| compound | space group | theory | bandwidth-efficiency product [GHz] | quantum efficiency at 670 nm [%] |
|---|---|---|---|---|
| cubic cobalt arsenic sulfide | P2_13 | a photodiode's simulation (drift-diffusion, with HSE06's gap and AMSET on r2SCAN's bands) | 0.00 | 0.00 |